Calculated properties

ScCrN2 (R-3m, no. 166) by r2SCAN => bulk over shear modulus 1.28, longitudinal sound speed 9.67 km/s, transverse sound speed 5.99 km/s, mean sound speed 6.60 km/s, Debye temperature 913 K, minimum lattice thermal conductivity 2.6 W/(m K)